{"formula": "AgAlTi₂", "sg": "P4/mmm, no. 123", "xc": "r2SCAN", "Ti 3d projected DOS at the Fermi level (states/eV per Ti atom)": 0.92, "Ag 4d projected DOS at the Fermi level (states/eV per Ag atom)": 0.072, "Al 3p projected DOS at the Fermi level (states/eV per Al atom)": 0.14}
{"formula": "CsNaS", "sg": "P-6m2, no. 187", "xc": "PET-OMAD-S (machine-learned potential)", "frequency of the lowest Γ-point optical mode (negative values denote imaginary frequencies) [cm^-1]": 71.55}
{"formula": "Mg₂MnPd₃", "sg": "C2/m, no. 12", "xc": "r2SCAN", "magnetic moment per atom [μB per atom]": 0.00}
{"formula": "CdCu₂Se₄Si", "sg": "I-42m, no. 121", "xc": "LDA", "E_f [eV/atom]": -0.36}
{"formula": "HgPbSn₂Te₄", "sg": "Cmmm, no. 65", "xc": "PET-MAD-S 1.6 (machine-learned potential)", "frequency of the lowest Γ-point optical mode (negative values denote imaginary frequencies) [cm^-1]": -36.30}
{"formula": "SSe₃Zn₄", "sg": "R3m, no. 160", "case": "N_Se center, site 3a at 0 0 0.56, in the growth that favours it most", "xc": "r2SCAN with HSE06 band edges", "formation energy at the VBM for charge state 0 [eV]": 2.65, "formation energy at the VBM for charge state -1 [eV]": 2.76}
{"formula": "BeZnTe2", "sg": "Cm", "xc": "PBEsol", "cell volume per atom [Å3/atom]": 24.8}
{"formula": "amorphous Nb2O5", "case": "F on O's site", "xc": "HSE06", "remark": "this method failed its lab check; a learned potential made the glass; the carrier often lies away from the defect", "std. dev. of the +1/-1 charge transition level (above VBM, over sites) [eV]": 0.09}
{"formula": "rhombohedral FOY", "sg": "R-3m, no. 166", "case": "C_O center", "xc": "r2SCAN with HSE06 band edges", "remark": "further charges may be stable", "acceptor level (0/−) above E_v [eV]": 3.57, "acceptor level (0/−) below E_c [eV]": 3.07, "double acceptor level (−/2−) above E_v [eV]": 4.29, "double acceptor level (−/2−) below E_c [eV]": 2.35}
{"formula": "EuO₁₂P₄Tl₂", "sg": "I-4, no. 82", "xc": "HSE06", "calculated E_g [eV]": 1.98}
{"formula": "Fe₂GaRh₄Zn (001)", "sg": "P4/mmm, no. 123", "case": "terminated by 2 Rh, with FeGa beneath and, on the other side, FeZn-terminated, with 2 Rh beneath", "xc": "r2SCAN", "average surface formation energy [J/m^2]": 2.51, "half the trace of the mean surface stress tensor (tensile positive) [N/m]": 2.0}
{"formula": "Ce₃Hf₂P₆Zr", "sg": "C2/m, no. 12", "xc": "r2SCAN", "Ce 5d projected DOS at the Fermi level (states/eV per Ce atom)": 0.36, "Ce 4f projected DOS at the Fermi level (states/eV per Ce atom)": 1.51, "Hf 5d projected DOS at the Fermi level (states/eV per Hf atom)": 0.59, "Zr 4d projected DOS at the Fermi level (states/eV per Zr atom)": 0.81, "P 3p projected DOS at the Fermi level (states/eV per P atom)": 0.096}